DFT results

wurtzite LaN (P63mc)
functional: DFT-HSE06
highest Γ-point phonon frequency without LO–TO splitting (HSE06): 412 1/cm
dS/dΩ of the strongest Raman line with ω > 50 cm⁻¹ (HSE06): 2132.1 10⁻⁹ per cm and steradian
HSE06-calculated total Raman efficiency S_tot for shifts above 50 cm⁻¹ without LO lines: 2773.6 10⁻⁹ per cm and steradian
HSE06 area fraction of the strongest peak in the Raman spectrum: 77 %
frequency of the highest-intensity Raman-active mode at the HSE06 level: 333 1/cm

Nd4Cu2O7 (C2/m)
functional: DFT-HSE06
highest Γ-point phonon frequency without LO–TO splitting (HSE06): 641 1/cm
maximum IR mode intensity calculated with HSE06: 1933 km/mol per formula unit
summed intensity of all IR-active modes per unit volume with the HSE06 hybrid functional: 48.16 km/mol per Å³
fraction of the total IR intensity in the strongest line (HSE06): 21 %